Simulation summary

PdAuGa2 (space group C2/m) by r²SCAN → energy above the convex hull 69 meV/atom, cohesion energy 3.67 eV/atom, total DOS at the Fermi energy 0.37 per eV per atom, band-structure Sommerfeld coefficient γ_band 3.48 mJ/(mol K²), volumetric mass density 10.48 g/cc, formation energy with SOC -0.378 eV/atom
MnFe2InC (space group C2/m) by r²SCAN → energy above the convex hull 68 meV/atom, cohesion energy 4.48 eV/atom, total DOS at the Fermi energy 0.38 per eV per atom, band-structure Sommerfeld coefficient γ_band 4.50 mJ/(mol K²), volumetric mass density 7.70 g/cc